DFT results

* amorphous Sb32Te50Se18: r2SCAN+rVV10 (remark: a learned potential made the glass; this method failed its lab check; its conductivities tend to be low) Allen-Feldman thermal conductivity at 600 K 0.161 W/(m·K)